First-principles data

Crystal	Space group	System	Method	Result
Ir$_{4}$Ni	I4/m, No. 87	(100) facet, 6.0 Å thick layer	DFT-PBEsol	specific surface energy 3.61 J m⁻²
CoCu7	Fm-3m	double counting: fixed, bands: r2scan, kelvin: 600	r²SCAN+DMFT at 600 K with a fixed double counting, paramagnetic	DMFT gap in the paramagnetic phase 0.0 eV; largest screened local moment along one axis from paramagnetic DMFT 0.87 μ_B; highest DMFT-calculated instantaneous local moment along the quantization axis 1.54 μ_B